First-principles data

H4 Pt1 Sr2 in #139 by optB88-vdW => volume 14.8 Å3/atom
Ag2 Ba1 Ga5 in #71 by r2SCAN => (ρλ)_max (worst transport axis) 17.7 ×10⁻¹⁶ Ω m²